Simulation summary

Na<sub>2</sub>Li<sub>3</sub>IrO<sub>6</sub> (sodium lithium iridium oxide) (C2/m)
functional: r2SCAN
maximum ρλ over the transport axes: 86.6 ×10⁻¹⁶ Ω m²
transport spin polarization P<sub>t</sub>: 100 %

Li<sub>2</sub>FePuO<sub>6</sub> (lithium iron plutonium oxide) (R3)
functional: r²SCAN+U
energy above the hull (EAH): 79 meV/atom
density ρ: 6.38 g/cm3

cubic NbN (100)/cubic ZrN (100) stack
functional: r²SCAN+rVV10
W<sub>sep</sub>: 3.94 J/m2
shortest nearest-neighbour distance across the interface: 2.19 angstrom
contact potential V<sub>c</sub>: 0.912 eV

tetragonal SmCu2Sn2 (No. 129), (102) facet, outermost layer Cu, subsurface Sm
functional: r2SCAN
average surface stress (f<sub>xx</sub> + f<sub>yy</sub>)/2 (positive in tension): 0.6 N/m

trigonal BaMg<sub>2</sub>Bi<sub>2</sub> (0001) on an orthorhombic ScAlN<sub>2</sub> (010) [wurtzite (10-10)] substrate, fit 2
functional: r²SCAN+rVV10 with HSE06 band edges
valence-band offset (film minus the substrate): 2.21 eV
conduction-band offset (film minus the substrate): -1.43 eV

barium zinc tantalate (P-3m1), absolute temperature 600 K
functional: r2SCAN
frequency at 50% cumulative lattice thermal conductivity: 77 cm-1
frequency at 90% cumulative lattice thermal conductivity: 354 cm-1

CuMo<sub>2</sub>O<sub>7</sub> (copper molybdenum oxide) (P2/c)
functional: r²SCAN+U+rVV10
V/N: 14.8 Å^3/atom

Rb2VBr2Cl4 (I4/mmm)
functional: r²SCAN+U+rVV10
V/N: 27.8 Å^3/atom

HfTi<sub>2</sub>Sn intermetallic (Cmcm)
functional: r2SCAN
N(E<sub>F</sub>) with SOC: 0.52 per eV per atom

C<sub>5</sub>H<sub>2</sub>N<sub>2</sub>O<sub>6</sub>U (C2/c)
functional: r²SCAN+rVV10
energy above the hull (EAH): 121 meV/atom
E<sub>coh</sub>: 5.94 eV atom⁻¹
density ρ: 3.69 g/cm3
formation enthalpy with spin-orbit coupling: -1.204 eV atom⁻¹

C<sub>24</sub>H<sub>16</sub>Mo<sub>3</sub>N<sub>4</sub>O<sub>9</sub> (C2)
functional: r²SCAN+rVV10
conduction-band effective mass: 26.00 m_e

Hf<sub>3</sub>Ir<sub>2</sub>RhAl<sub>3</sub> intermetallic (P-62m), (10-10) surface, 18.6 Å thick film
functional: HISS
calculated band gap: 0.00 eV